Simulation summary

Calculations on ErFe8Al4 (space group I4/mmm) with r²SCAN yield a cell volume (Z = 2) of 361.4 Å³.
With PET-MAD-S 1.6 (machine-learned potential), we obtain for In2Ga3Sb5 (space group Imm2) a volume of the conventional unit cell of 625.1 Å³ and a number of formula units Z of 2.
Calculations on Cu3Sn (space group P63/mmc) with PET-MAD-S 1.6 (machine-learned potential) yield a unit cell volume (8 atoms) of 112.5 Å³ and a volume per atom of 14.07 Å³.
Calculations on PtBe2 (space group I4/mmm) with r²SCAN yield a volume of the conventional unit cell of 68.64 Å³ and a number of formula units Z of 2.
Calculations on Nb2Fe3Ge (space group P63/mmc) with r²SCAN yield a volume of the unit cell (Z = 2) of 166.4 Å³.
Calculations on AcBC2N2 (space group P-1) with GGA-PBEsol yield a unit-cell volume (12 atoms) of 178.0 Å³.
Calculations on CaSnHf2O6 (space group Amm2) with SevenNet-l3i5 (machine-learned potential) yield a volume of the unit cell (Z = 2) of 279.3 Å³ and a volume per atom of 13.96 Å³.
Calculations on phosphorus sesquisulfide (P4S3) (space group Pnma) with r²SCAN+rVV10 yield a cell volume V (28 atoms) of 681.0 Å³.